Simulation summary

formula; space group; system; functional; remark; result
ScRh6As4; P-6m2; -; r2SCAN; -; average interband ε₂ between 800 and 2500 nm 26
tetragonal AlBa4Sb4; P4_2/nmc; -; r2SCAN+rVV10; -; "bare plasma frequency ωpl 1.69 eV; rms electron group velocity at EF 2.53 ×10⁵ m/s; electrical resistivity times electron MFP 45.3 ×10⁻¹⁶ Ω m²; minimum plasma energy ħω_p 1.63 eV; largest principal value of ωp 1.71 eV; ρ × λ (best axis) 44.0 ×10⁻¹⁶ Ω m²"
hexagonal Ga2Mg3PtY3; P-62m; -; r2SCAN; -; "hyperbolic bandwidth 0.00 eV; average interband ε₂ between 800 and 2500 nm 30"
Cu2MgTiSe4; I-42m; -; r2SCAN; signs depend on the cell's orientation; "optical-phonon contribution to the Pockels tensor element r63 0.39 pm/V; optical-phonon contribution to the Pockels tensor element r41 0.92 pm/V"
trigonal BaGa2Ge2La; P-3m1; -; PBEsol; -; "c33 80.19 GPa; c44 50.10 GPa; direction-averaged Drude plasma frequency 3.312 eV; in-plane Drude plasma frequency 3.480 eV; Drude plasma frequency for light polarized along c 2.948 eV; ρ0λ averaged over transport directions 21.18 10⁻¹⁶ Ω m²"
orthorhombic GeAs2 (germanium diarsenide); Pbam; -; HSE06 + SOC; -; "intrinsic carrier concentration at 600 K 2.8e+14 cm⁻³; intrinsic carrier concentration at 900 K 3.9e+16 cm⁻³"
orthorhombic CaPdSn2; Cmcm; -; r2SCAN; -; "occupation n_4d per Pd atom 9.4; centre of gravity of the occupied Pd 4d states with respect to the Fermi energy -3.60 eV; occupation n_5s per Sn atom 1.6; centre of gravity of the occupied Sn 5s states with respect to the Fermi energy -7.49 eV; occupation n_5p per Sn atom 3.0; centre of gravity of the occupied Sn 5p states with respect to the Fermi energy -3.04 eV"
trigonal Ir2Mg6Pd; P-3m1; -; r2SCAN; -; "distance between the nearest magnesium and palladium atoms 2.53 Å; distance between the nearest magnesium and iridium atoms 2.65 Å"
TaN (10-11) [P-62m]/KO (111); -; -; r2SCAN+rVV10 with HSE06 band edges; this method failed a lab check: a barrier's change between two metals on one substrate; "n-type Schottky barrier 2.82 eV; p-type Schottky barrier 1.41 eV"
tetragonal AgCsMoS4; P4/n; -; r2SCAN+rVV10; -; compression modulus 20 GPa
RbLiOsCl6; P312; -; r2SCAN+rVV10; -; "distance between the nearest osmium and chlorine atoms 2.34 Å; distance between the nearest lithium and chlorine atoms 2.51 Å; distance between the nearest rubidium and chlorine atoms 3.23 Å"
orthorhombic GeSeTe3Zr; Cmc2_1; -; HSE06 + SOC; -; "intrinsic conductivity per unit relaxation time (σ/τ) at T = 600 K 0.0013 ×10¹⁸ per Ω m s; intrinsic conductivity per unit relaxation time (σ/τ) at T = 900 K 0.035 ×10¹⁸ per Ω m s"
RuB2 (001) on top of MgH2 (100); -; -; r2SCAN+rVV10; this method failed a lab check: work of separation; work of separation (WoS) 2.44 J m-2
rhombohedral SbSiTe3; R-3; -; HSE06 + SOC; -; "undoped a-axis Seebeck coefficient at 600 K -410 μV K⁻¹; undoped a-axis Seebeck coefficient at 900 K -226 μV K⁻¹; intrinsic c-axis thermopower at 600 K 326 μV K⁻¹; intrinsic c-axis thermopower at 900 K 238 μV K⁻¹"
spinel Cu2GeO4; I41/amd; (110) surface, ending in half a plane of Cu2O4 over Ge, Cu2O4, Ge, Cu2O4, Ge and Cu2O4, from the bulk band edges; HSE06; -; VBM depth below vacuum 8.79 eV
LiSAF (LiSAF); -; -; rVV10; -; formation energy from the elements -3.73 eV per atom
Hg3BiClI2; Pm; -; r2SCAN; doubtful; lowest zone-center optical phonon frequency (negative if imaginary) -37.08 1/cm
triclinic Al2As4Cu4Ga2MgO20; P1; -; r2SCAN+U; -; calculated Eg 0.00 eV
tetragonal CaMgS2; P4/mmm; -; r2SCAN; -; E(VB) − E(VB−1) 0.00 eV
wurtzite CdSe; P63mc; at 300 K; r2SCAN+rVV10; -; "100 × F_cubic/F_harmonic at classical thermal displacements 24; percentage contribution of four-phonon processes to the scattering of heat-carrying phonons 45; coherence contribution to lattice thermal conductivity in percent 1"
orthorhombic Mg3Zr5; Pmm2; -; r2SCAN; -; "ρ_calc 4.78 g/cm^3; energy above the convex hull of competing phases 54 meV/atom; cohesive energy 4.16 eV per atom; electronic density of states at the Fermi level N(EF) 0.77 per eV per atom"
zinc-blende boron nitride; -; Ge interstitial migration, net charge 0; CCSD(T) embedded in RPA+; "The region's orbitals weren't clearly set apart from the rest in both structures, so the two regions may not be alike; this method missed its lab check"; migration energy Em for 3D transport 6.13 eV
orthorhombic Ga3Mg3Zr2; Pmmm; -; r2SCAN; -; "ε2^inter(3 eV) 15; ε2^inter(5 eV) 11"
Cu3PSe4 (010) covered by Cu2HgSiSe4 (010); -; -; r2SCAN+rVV10 with HSE06 band edges; -; "valence band offset of Cu2HgSiSe4 with respect to Cu3PSe4 -0.318 eV; conduction band offset of Cu2HgSiSe4 with respect to Cu3PSe4 -0.350 eV"